Computed values

BiFe2InO6 [No. 146] by r²SCAN+U -> Pugh ratio (K/G) 2.27, P-wave velocity VP 5.79 km/s, transverse sound velocity 3.05 km/s, vm 3.41 km/s, T_Debye 445 K, minimum phonon thermal conductivity 1.3 W/(m K)
LaRu2Ge2 [No. 139] by PET-OMAD-S (machine-learned potential) -> lowest optical-branch frequency at the BZ center (negative for an imaginary mode) 82.08 cm-1
Sr2GeO4 [No. 11] by r²SCAN shifted to the HSE06 gap -> static index of refraction (electronic only) 1.74, high-frequency dielectric constant 3.03, n at 589 nm 1.76, Δn (long-wavelength limit) 0.047, birefringence at a wavelength of 589 nm 0.049, reciprocal dispersive power 49
MoNi5 [No. 189] by DFT-r2SCAN -> molybdenum electric field gradient (Vzz) 3.48 ×10²¹ V/m², EFG asymmetry parameter η at the Mo site 0.00, magnitude of e²qQ/h at the Mo site 1.85 MHz, max. NQR freq. (Mo) 0.556 MHz
AgScTe2 [No. 164], T/K = 300 by r²SCAN+rVV10 -> phonon frequency below which 50% of the heat is carried 47 cm-1, phonon frequency below which 90% of the heat is carried 194 cm-1
RhPSe [No. 198], holes by r²SCAN + SOC (remark: The undoped crystal's own electrons and holes change the coefficient by 10 μV/K or more up to 10¹⁸ per cm³ at 900 K, and the second set's often at heavier doping and lower temperature too. Those values hang on the gap, and on giving electrons and holes the same relaxation time. r2SCAN usually makes a gap too narrow. HSE06 gives these bands a gap of 1.79 eV) -> 300 K Seebeck coefficient when doped to 1e+18 carriers per cubic centimeter 578 μV K⁻¹, 300 K Seebeck coefficient when doped to 1e+19 carriers per cubic centimeter 381 μV K⁻¹, 300 K Seebeck coefficient when doped to 1e+20 carriers per cubic centimeter 198 μV K⁻¹, 300 K Seebeck coefficient when doped to 1e+21 carriers per cubic centimeter 60 μV K⁻¹
ordered AgInTe0.5Se1.5 [No. 5], Se monovacancy (VSe), 2b site (0, 0.76, 0.5), under growth conditions most favorable to the defect by r²SCAN+rVV10 with HSE06 band edges (remark: further charges may be stable) -> E_form at the VBM (q = +2) 1.22 eV, E_form at the VBM (q = 0) 1.33 eV, E_form at the VBM (q = -1) 2.33 eV, E_form at the VBM (q = -2) 3.58 eV
Al5As2P3 [R3m], +1.5% biaxial strain in the (0001) plane by DFT-PBEsol -> lowest optical-branch frequency at the BZ center (negative for an imaginary mode) 59.27 cm-1, ⟨ε∞⟩ 8.840, n_avg (long-wavelength limit, mean over directions) 2.973, linear birefringence (e-ray index minus o-ray index) -0.030
FeV3(PO4)6 [No. 146] by r²SCAN+U -> net magnetization 0.15 Bohr magnetons per atom
WSi2C3 [No. 44], (100) surface plane, 4.6 Å thick film by DFT-r2SCAN -> density of states within about 0.2 eV of the Fermi energy 0.186 states/eV per atom
CaGa2Al4 [Cmmm] by DFT-r2SCAN -> spectral position of the reflectivity minimum 590 nm, minimum reflectance of the dip 64 %
YCu3Te3 [No. 148] by DFT-r2SCAN -> compression modulus 52 GPa
Ba(BrO3)2·H2O [No. 15] by DFT-r2SCAN -> barium electric field gradient (Vzz) 6.21 ×10²¹ V/m², EFG asymmetry parameter η at the Ba site 0.68, magnitude of e²qQ/h at the Ba site 35.4 MHz, max. NQR freq. (Ba) 19.0 MHz, hydrogen electric field gradient (Vzz) 3.86 ×10²¹ V/m², EFG asymmetry parameter η at the H site 0.12
NaLiUSe3 [No. 12] by DFT-r2SCAN -> magnetisation μ0M 0.16 T, P(EF) 100 %
BaSrPuO6 [No. 149] by r²SCAN shifted to the HSE06 gap -> ordinary refractive index at 589 nm 2.16, refractive index along the c axis at 589 nm 2.08
NaAlSiO4 [Pca21], F on O's site, site 4a at -0.01 0.62 0.71, in the growth that favours it most by r²SCAN with HSE06 band edges (remark: further charges may be stable) -> E_form at the VBM (q = +1) -2.66 eV, E_form at the VBM (q = 0) 2.50 eV, E_form at the VBM (q = -1) 7.47 eV
D019 WIr3 by PBEsol + SOC -> superconducting gap parameter Δ 0.025 meV, superconducting London penetration depth 50 nm, coherence length ξ 2900 nm, electronic specific heat coefficient γ including electron-phonon enhancement 6.9 mJ/(K² mol of formula units), DOS at EF summed over both spin channels 0.54 per eV per atom, plasma frequency ωp 4.6 eV
ScTi4Zn5 [No. 123] by DFT-r2SCAN -> C11 126 GPa, C12 99.5 GPa, C13 96.2 GPa, C33 141 GPa, C44 97.1 GPa, C66 109 GPa
SrY2O4 [No. 227], La atom occupying a Sr lattice site (LaSr), growth conditions most conducive to defect formation by r²SCAN with HSE06 band edges (remark: further charges may be stable) -> formation energy with the Fermi level at midgap -1.60 eV
Fe2Co [No. 139] by DFT-r2SCAN -> shear modulus 105 GPa, Young's modulus E 268 GPa, Poisson's coefficient ν 0.27, D_calc 8.20 g/cc, bulk modulus 196 GPa, elastic anisotropy index Aᵁ 0.60
Pd2Si [No. 166] by PBEsol+DMFT -> largest long-lived d-shell local moment in the paramagnetic state 0.018 μ_B, largest equal-time local magnetic moment of any d shell 0.743 μ_B, mass enhancement m*/m 1.018
Y2CoPdO6 [No. 14] by r²SCAN+U -> shear modulus 68.1 GPa, Young's modulus E 182 GPa, Poisson's coefficient ν 0.34, D_calc 6.39 g/cc, bulk modulus 181 GPa, elastic anisotropy index Aᵁ 0.26
HgZn3S4 [Pmn21], electrons by HSE06 + SOC -> 600 K Seebeck coefficient when doped to 1e+18 carriers per cubic centimeter -372 μV K⁻¹, 600 K Seebeck coefficient when doped to 1e+19 carriers per cubic centimeter -186 μV K⁻¹, 600 K Seebeck coefficient when doped to 1e+20 carriers per cubic centimeter -59 μV K⁻¹
In4SbBi3 [No. 215] by DFT-r2SCAN -> lowest optical-branch frequency at the BZ center (negative for an imaginary mode) 25.57 cm-1
Ba4SeS2Te [Pmmm] by r²SCAN+D3(BJ)-ATM -> static dielectric constant κ 15.4
InAlWO6 [P-31c], +1.2% biaxial strain in the (11-20) plane by DFT-r2SCAN -> E_strained − E_unstrained 2.769 meV/atom, avg. in-plane stress (+ = tension) 3.623 GPa
GeSi5 [No. 44], under an applied pressure of 6 GPa by DFT-HSE06 -> calculated lowest direct band-gap energy E_dir 1.580 eV
BeZn3Te2S2 [C2] by MACE-MPA-0 (machine-learned potential) -> average volume per atom 22.9 Å³/atom
Zr4MnFe3 [P4/mmm] by r²SCAN + SOC -> orbital contribution to the Mn magnetic moment with spins oriented along the c axis -0.018 μ_B
PbTi2SnO6 [No. 38] by MVS (remark: doubtful) -> effective mass of electrons 1.35 m_e
LaRu2GeSi [No. 107] by DFT-PBEsol -> average volume per atom 17.8 Å³/atom
CuAlTe2 [No. 6] by r²SCAN + SOC (remark: The undoped crystal's own electrons and holes change the coefficient by 10 μV/K or more up to 10¹⁸ per cm³ at 900 K, and the second set's often at heavier doping and lower temperature too. Those values hang on the gap, and on giving electrons and holes the same relaxation time. r2SCAN usually makes a gap too narrow. HSE06 gives these bands a gap of 1.30 eV) -> intrinsic thermopower at 600 K -92 μV K⁻¹, intrinsic thermopower at 900 K -112 μV K⁻¹